{"compound": "Au2In2BiSb", "space_group": "R3m, #160", "method": "PBEsol", "unit-cell volume (hexagonal axes) [Å³]": 454.4, "number of atoms in the cell": 18, "volume per atom [Å³]": 25.24}